DFT results

When WMo4N3 (P-6m2) is calculated with r2SCAN, the total spin moment is 0.00 μB/formula unit.
We ran r2SCAN+rVV10 on SiSe (P222_1) and found that its total spin moment is 0.00 μB/formula unit.
When Ti2OSe2 (P4/mmm) is calculated with r2SCAN+rVV10, the total spin moment is 0.00 μB/formula unit.
When NaNi2As2 (C2/m) is calculated with r2SCAN, the total spin moment is 0.00 μB/formula unit.
When Sc2Zr2Ta7C9 (R-3m) is calculated with r2SCAN, the total spin moment is 0.00 μB/formula unit.
We ran vdW-DF-cx on delta-TiH2 (Fm-3m) and found that its total spin moment is 0.00 μB/formula unit.
When Nb8Mn (C2/m) is calculated with r2SCAN, the total spin moment is 0.00 μB/formula unit.
We ran r2SCAN on Ba2WPN5 (Pnma) and found that its total spin moment is 0.00 μB/formula unit.